At the GFN1-xTB (tight binding) level, orthorhombic InB₄P₅ (Imm2, #44) (remark: doubtful: it relaxed to a cell whose proportions differ from the given one's by over 8%) shows a unit-cell volume (Z = 2) of 279.5 Å³.

At the DFT (PBEsol) level, tetragonal Ba₂Ca₂Sb₂O (I4/mmm, #139) shows a cell volume V (14 atoms) of 411.0 Å³.

At the r2SCAN+rVV10 level, tetragonal KLiTe (P4/nmm, #129) shows a unit cell volume (6 atoms) of 176.5 Å³.

According to r2SCAN+rVV10, orthorhombic BeGeN₂ (Pna2₁, #33) has a cell volume V (Z = 4) of 147.0 Å³.

At the DFT (PBEsol) level, trigonal TaTi₃Pt₂Al₆ (P3m1, #156) shows a cell volume V (12 atoms) of 184.0 Å³.

At the DFT (PBE) level, monoclinic Pb₄MoWO₁₀ (Cm, #8) shows a cell volume (32 atoms) of 598.4 Å³ and a volume per atom of 18.70 Å³.

At the DFT (PBEsol) level, trigonal InGa₂Al₃N₆ (P3m1, #156) shows a unit cell volume (12 atoms) of 138.6 Å³ and a volume per atom of 11.55 Å³.

At the r2SCAN meta-GGA level, rhombohedral HgIn₄Sb₄Te (R3m, #160) shows a unit cell volume (hexagonal axes, 30 atoms) of 1060 Å³.

According to WC, orthorhombic Nb₃N₂O₃ (Cmc2₁, #36) has a unit cell volume of 415.8 Å³ and a number of formula units Z of 4.

According to r2SCAN meta-GGA, trigonal Sc₂Al₂SiC₃O₂ (P3m1, #156) has a unit cell volume (Z = 1) of 113.7 Å³.

According to HSE06 hybrid DFT, rhombohedral Ca₂Zr₃O₈ (R3̄m, #166) has a unit cell volume (hexagonal axes, Z = 3) of 560.0 Å³ and a volume per atom of 14.36 Å³.

At the r2SCAN meta-GGA level, Hf3Pt12In (P4/mmm) shows a unit cell volume (16 atoms) of 257.0 Å³.

At the r2SCAN meta-GGA level, Sc6InAl (P4/mmm) shows a cell volume of 180.3 Å³ and a number of atoms in the cell of 8.

At the DFT (PBEsol) level, tetragonal La₂N (I4₁/amd, #141) shows a volume of the unit cell (Z = 4) of 287.2 Å³.

At the r2SCAN+D4 level, tetragonal CoGa₃ (P4₂/mnm, #136) shows a unit cell volume of 241.3 Å³ and a number of formula units Z of 4.

At the r2SCAN meta-GGA level, In6AlGaAs8 (Amm2) shows a cell volume V of 861.8 Å³, a number of atoms in the cell of 32 and a volume per atom of 26.93 Å³.